r²SCAN+U run on Cu3MnGa2Rh2O9 in P-6m2 finished: energy of formation = -1.34 eV per atom
r²SCAN run on CoS in P4/m finished: energy of formation = -0.36 eV per atom [measured: CoS (P63/mmc): formation enthalpy -80.8 kJ/mol (298 K)]
r²SCAN+rVV10 run on Cs2PbCl3F in Immm finished: energy of formation = -2.17 eV per atom
MACE-MPA-0 (machine-learned potential) run on LiGe2H3O5 in P1 finished: energy of formation = -1.40 eV per atom